Pd8 Pt2 Te1 in No. 12; r2SCAN meta-GGA; mean Pd Bader volume: 14.9 Å^3; mean Pt Bader volume: 16.9 Å^3; mean Te Bader volume: 17.8 Å^3
Cu1 Mg2 Pd1 in No. 123; r2SCAN meta-GGA; maximum ρλ over the transport axes: 9.27 ×10⁻¹⁶ Ω m²
In2 P4 Sn1 Zn1 in No. 121; r2SCANh; calculated minimum direct band gap: 1.60 eV; calculated Eg^SOC: 1.57 eV; density ρ: 4.64 g/cm^3; decomposition energy (negative if stable): 8 meV atom⁻¹
Ba1 O6 S1 Se1 in No. 146; HSE06+D3(BJ); conduction-band effective mass: 1.61 m_e